With r2SCAN, we obtain for hexagonal Al$_{2}$Ba$_{3}$Si$_{3}$ (space group P$\bar{6}$2m) a ρ of 3.74 g cm⁻³, an energy relative to the most stable decomposition products of 80 meV/atom, a cohesive energy (E$_{coh}$) of 3.82 eV per atom and a density of states at the Fermi level of 0.39 per eV per atom.

Calculations on orthorhombic MgSiN$_{2}$ (space group Pmc2$_{1}$) with r2SCAN yield a ρ of 3.16 g cm⁻³ and a cohesive energy (E$_{coh}$) of 5.29 eV per atom. As measured, MgSiN2 (Pna21) has a density of 3140 kg/m³ (ceramic, 300 K).

Calculations on Cr2F5 (space group Imma) with r2SCAN+U yield a ρ of 3.04 g cm⁻³.

With r2SCAN, we obtain for rhombohedral PbGe$_{3}$Te$_{4}$ (space group R3m) a ρ of 6.24 g cm⁻³ and a cohesive energy (E$_{coh}$) of 3.05 eV per atom.